DFT results

Li2PdH4 [No. 136], temperature: 600, bands: hse06, doping: 21 by Boltzmann transport at a constant relaxation time (r2SCAN's bands fitted to HSE06's, with spin-orbit coupling) -> thermopower at 600 K for hole doping of 10²¹ cm⁻³ within the constant scattering time approximation 167 μV K⁻¹, conductivity effective mass m*_c at 600 K for a hole concentration of 10²¹ cm⁻³ 2.14 m_e, Fermi surface complexity factor at a hole concentration of 10²¹ cm⁻³ and 600 K 2.2, maximum p-type power factor at 600 K (τ = 10 fs) 36.6 μW/(cm K²), maximum p-type power factor along the best axis at 600 K (τ = 10 fs) 48.1 μW/(cm K²), p-type PF_best/PF_worst at 600 K and the optimal doping for the best axis 2.8